Simulation summary

wurtzite-stannite Cu2ZnGeS4 (Pmn21), Li on Zn's site by HSE06 → charge-state transition level (0/−1) referenced to the VBM 0.09 eV, charge-state transition level (0/−1) under the CBM 1.68 eV